Calculated properties

r2SCAN run on copper vanadium fluoride CuVF6 [P-1] finished: thermal-conductivity-weighted median phonon mean free path at 300 K from r2SCAN BTE calculations = 11.7 nm, four-phonon scattering fraction for heat-carrying modes at 300 K from the Boltzmann transport equation with r2SCAN = 16.7 %